Crystal & Space group & Method & Result \\
\hline
EuThAs$_{2}$ & R-3m, rhombohedral & r2SCAN+rVV10 & nearest-neighbour Th–As distance 2.99 angstrom; nearest-neighbour Eu–As distance 3.07 angstrom \\
PbMn$_{2}$O$_{6}$ & P-31m, trigonal & r2SCAN+U & nearest-neighbour Mn–O distance 1.88 angstrom; nearest-neighbour Pb–O distance 2.19 angstrom \\
Sc$_{2}$Rh$_{3}$In & P-3m1, trigonal & r²SCAN & nearest-neighbour Sc–Rh distance 2.72 angstrom; nearest-neighbour Rh–In distance 2.76 angstrom \\
CsFeF$_{3}$ & Cmmm, orthorhombic & r2SCAN+U & nearest-neighbour Fe–F distance 2.12 angstrom; nearest-neighbour Cs–F distance 2.96 angstrom \\
CsCoRu2O8 & R-3 & r2SCAN+U & nearest-neighbour Ru–O distance 1.73 angstrom; nearest-neighbour Co–O distance 2.03 angstrom; nearest-neighbour Cs–O distance 3.14 angstrom \\
C$_{10}$H$_{22}$Cl$_{6}$Ga$_{2}$Se$_{2}$ & P-1, triclinic & r2SCAN+rVV10 & nearest-neighbour C–H distance 1.09 angstrom; nearest-neighbour C–Se distance 1.98 angstrom; nearest-neighbour Ga–Cl distance 2.16 angstrom \\
BaMgAg$_{3}$ & P6$_{3}$/mmc, hexagonal & r²SCAN & distance between nearest silver atoms 2.81 angstrom; nearest-neighbour Mg–Ag distance 2.83 angstrom; nearest-neighbour Ba–Ag distance 3.48 angstrom \\
Th(SO$_{4}$)(OH)$_{2}$ & Pnma, orthorhombic & r²SCAN & nearest-neighbour H–O distance 0.97 angstrom; nearest-neighbour S–O distance 1.47 angstrom; nearest-neighbour Th–O distance 2.35 angstrom \\
ScZr$_{3}$Rh$_{12}$ & P4/mmm, tetragonal & r²SCAN & distance between nearest rhodium atoms 2.76 angstrom; nearest-neighbour Sc–Rh distance 2.76 angstrom; nearest-neighbour Zr–Rh distance 2.77 angstrom \\
RuO(PO$_{4}$) & C2/c, monoclinic & r²SCAN & nearest-neighbour P–O distance 1.53 angstrom; nearest-neighbour Ru–O distance 1.85 angstrom \\
MnTi$_{4}$Se$_{8}$ & C2/m, monoclinic & r²SCAN & nearest-neighbour Ti–Se distance 2.53 angstrom; nearest-neighbour Mn–Se distance 2.64 angstrom \\
SrMgAl & Pnma, orthorhombic & r²SCAN & nearest-neighbour Mg–Al distance 2.91 angstrom; nearest-neighbour Sr–Al distance 3.45 angstrom \\
C$_{2}$H$_{8}$N$_{2}$O$_{7}$V$_{2}$Zn$_{2}$ & P2$_{1}$, monoclinic & r2SCAN+U+rVV10 & nearest-neighbour N–H distance 1.02 angstrom; nearest-neighbour H–C distance 1.09 angstrom; nearest-neighbour V–O distance 1.65 angstrom; nearest-neighbour Zn–O distance 1.93 angstrom \\
C$_{7}$H$_{7}$ClCuNO & P2$_{1}$/c, monoclinic & r2SCAN+rVV10 & nearest-neighbour H–C distance 1.08 angstrom; nearest-neighbour C–O distance 1.22 angstrom; nearest-neighbour N–C distance 1.34 angstrom; distance between nearest carbon atoms 1.38 angstrom; nearest-neighbour N–Cu distance 1.96 angstrom; nearest-neighbour Cu–Cl distance 2.30 angstrom \\
Mg$_{4}$TiNb$_{3}$N$_{8}$ & R-3m, rhombohedral & r²SCAN & nearest-neighbour Ti–N distance 2.13 angstrom; nearest-neighbour Nb–N distance 2.15 angstrom; nearest-neighbour Mg–N distance 2.19 angstrom \\
Ni5Ga2Al & Cmmm & r²SCAN & nearest-neighbour Ni–Al distance 2.39 angstrom; nearest-neighbour Ni–Ga distance 2.46 angstrom \\
Na3MnCl6 & P21/c & r2SCAN+U & nearest-neighbour Mn–Cl distance 2.32 angstrom; nearest-neighbour Na–Cl distance 2.67 angstrom \\
Fe$_{2}$IrPd$_{2}$Pt$_{2}$ & C2/m, monoclinic & r²SCAN & nearest-neighbour Fe–Pd distance 2.65 angstrom; nearest-neighbour Fe–Ir distance 2.68 angstrom; nearest-neighbour Fe–Pt distance 2.68 angstrom \\
Gd$_{2}$SiI$_{2}$ & P-3m1, trigonal & r2SCAN+rVV10 & nearest-neighbour Gd–Si distance 2.91 angstrom; nearest-neighbour Gd–I distance 3.17 angstrom \\
FeCrV$_{4}$O$_{12}$ & C2, monoclinic & r2SCAN+U & nearest-neighbour V–O distance 1.67 angstrom; nearest-neighbour Cr–O distance 1.94 angstrom; nearest-neighbour Fe–O distance 2.00 angstrom \\
Y3ZrSb4 & P2/c & r2SCAN+rVV10 & nearest-neighbour Zr–Sb distance 2.97 angstrom; nearest-neighbour Y–Sb distance 3.04 angstrom \\
FrTlF$_{2}$ & C2/m, monoclinic & r²SCAN & nearest-neighbour Tl–F distance 2.33 angstrom; nearest-neighbour Fr–F distance 2.97 angstrom \\
Ca$_{4}$PtBi & C2/c, monoclinic & r²SCAN & nearest-neighbour Ca–Pt distance 2.95 angstrom; nearest-neighbour Ca–Bi distance 3.31 angstrom \\
ordered LaGe$_{1.5}$Si$_{0.5}$ & Pmm2, orthorhombic & r²SCAN & nearest-neighbour Ge–Si distance 2.43 angstrom; distance between nearest germanium atoms 2.52 angstrom; nearest-neighbour La–Ge distance 3.23 angstrom; nearest-neighbour La–Si distance 3.23 angstrom \\
Ag$_{4}$In & Fdd2, orthorhombic & r²SCAN & distance between nearest silver atoms 2.84 angstrom; nearest-neighbour Ag–In distance 2.84 angstrom \\
TiZn3 & Pmmn & r²SCAN & distance between nearest zinc atoms 2.54 angstrom; nearest-neighbour Ti–Zn distance 2.70 angstrom \\
RbAgNbBr$_{6}$ & P-31c, trigonal & r2SCAN+rVV10 & nearest-neighbour Nb–Br distance 2.58 angstrom; nearest-neighbour Ag–Br distance 2.85 angstrom; nearest-neighbour Rb–Br distance 3.36 angstrom \\
Pt$_{3}$Bi$_{2}$S$_{2}$ & C2/m, monoclinic & r²SCAN & nearest-neighbour Pt–S distance 2.33 angstrom; nearest-neighbour Pt–Bi distance 2.71 angstrom \\
MoMnIr$_{6}$ & P4/mmm, tetragonal & r²SCAN & distance between nearest iridium atoms 2.70 angstrom; nearest-neighbour Mo–Ir distance 2.71 angstrom; nearest-neighbour Mn–Ir distance 2.72 angstrom \\
Cu15Al4Ge & P4/mmm & r²SCAN & nearest-neighbour Cu–Al distance 2.57 angstrom; distance between nearest copper atoms 2.57 angstrom; nearest-neighbour Cu–Ge distance 2.58 angstrom \\
CeHoH$_{2}$I$_{4}$ & P-6m2, hexagonal & r2SCAN+rVV10 & nearest-neighbour Ce–H distance 2.34 angstrom; nearest-neighbour Ho–H distance 2.34 angstrom; nearest-neighbour Ho–I distance 3.12 angstrom; nearest-neighbour Ce–I distance 3.21 angstrom \\
Ca$_{8}$Rh & Fm-3m, cubic & r²SCAN & nearest-neighbour Ca–Rh distance 2.75 angstrom; distance between nearest calcium atoms 3.89 angstrom \\